First-principles data

When magnesium germanium diarsenide (space group I-42d, no. 122) is calculated with AMSET without the carriers' screening of phonons (r2SCAN's bands fitted to HSE06's, with spin-orbit coupling), the electron mobility at 300 K (AMSET) is 2726 cm² V⁻¹ s⁻¹, the maximum n-type power factor at 300 K (AMSET) is 7.5 μW/(cm K²), the Seebeck coefficient calculated with AMSET at 300 K and an electron concentration of 10¹⁹ cm⁻³ is -78 μV/K, the ZT at optimal n-type doping (T = 300 K, assumed κL) is 0.20, the electron drift mobility along the second-best axis at T = 300 K from AMSET is 2389 cm² V⁻¹ s⁻¹ and the 1/τ_POP (electrons, pure crystal, 300 K) is 5.1 per ps.